Computed values

## Ba₃SrPt₂ (C2/m)
r2SCAN+rVV10 results
average partial charge on barium by Bader partitioning: 0.91 e
average partial charge on strontium by Bader partitioning: 0.90 e
average partial charge on platinum by Bader partitioning: -1.82 e